DFT results

Q: What does Boltzmann equation in r2SCAN+rVV10 give for HfSe2 in P-3m1 (temperature: 300)?
A: The mean phonon thermal conductivity κph at 300 K calculated using r2SCAN with van der Waals corrections is 8.33 W m⁻¹ K⁻¹, the minimum principal component of κph(300 K) from the BTE at the r²SCAN level is 2.19 W m⁻¹ K⁻¹, the anisotropy factor κ_lat(max)/κ_lat(min) at T = 300 K from the BTE with the r2SCAN meta-GGA is 5.20, the mean relative phonon linewidth at 300 K (BTE, r2SCAN) is 2.76 % and the fractional contribution of intermode tunnelling to κph at T = 300 K from the phonon Boltzmann equation in r2SCAN is 0.84 %.

Task: estimate the Boltzmann equation in r2SCAN+rVV10 result for wurtzite BeSe in P63mc (temperature: 300).
Answer: mean phonon thermal conductivity κph at 300 K calculated using r2SCAN with van der Waals corrections 85.3 W m⁻¹ K⁻¹, minimum principal component of κph(300 K) from the BTE at the r²SCAN level 83.93 W m⁻¹ K⁻¹, anisotropy factor κ_lat(max)/κ_lat(min) at T = 300 K from the BTE with the r2SCAN meta-GGA 1.03, mean relative phonon linewidth at 300 K (BTE, r2SCAN) 0.19 % and fractional contribution of intermode tunnelling to κph at T = 300 K from the phonon Boltzmann equation in r2SCAN 0.04 %